Calculated properties

According to PET-OMat-S (machine-learned potential), BaNiGe (P4/nmm, No. 129) has a volume of the conventional unit cell (Z = 2) of 170.0 Å³. According to SevenNet-0 (machine-learned potential), TiRhAs (F-43m) has a volume of the conventional unit cell of 207.3 Å³ and a number of atoms in the cell of 12. According to PBEsol, MoPtO4 (I4_1md, No. 109) has a volume of the conventional unit cell of 266.9 Å³, a number of formula units Z of 4 and a volume per atom of 11.12 Å³. According to r²SCAN, Ta2B (I4/m, No. 87) has a volume of the conventional unit cell (12 atoms) of 163.0 Å³ and a volume per atom of 13.58 Å³. According to r²SCAN, BaNiCuSi (P-6m2, No. 187) has a volume of the conventional unit cell of 163.5 Å³ and a number of formula units Z of 2. According to SevenNet-l3i5 (machine-learned potential), YAgF4 (R-3m, No. 166) has a volume of the conventional unit cell (hexagonal axes) of 279.2 Å³, a number of atoms in the cell of 18 and a volume per atom of 15.51 Å³. At the r²SCAN level, Rb4CuO4 (Cm, No. 8) shows a volume of the conventional unit cell (Z = 2) of 363.4 Å³. According to PET-OMAD-S (machine-learned potential), YScInN3 (Cmcm, No. 63) has a volume of the conventional unit cell of 305.7 Å³ and a number of atoms in the cell of 24. At the PBEsol level, InGaAl3As5 (Imm2, No. 44) shows a volume of the conventional unit cell of 477.0 Å³ and a number of formula units Z of 2. At the r²SCAN level, La2NiGa10 (I4/mmm, No. 139) shows a volume of the conventional unit cell (26 atoms) of 490.9 Å³ and a volume per atom of 18.88 Å³. According to PET-OMAD-S (machine-learned potential), Ba4AsI5 (Immm, No. 71) has a volume of the conventional unit cell (Z = 2) of 899.1 Å³ and a volume per atom of 44.95 Å³. According to PET-OMat-S (machine-learned potential), BiPCr2O6 (R3, No. 146) (remark: not the ground state) has a volume of the conventional unit cell (hexagonal axes) of 384.5 Å³ and a number of formula units Z of 3.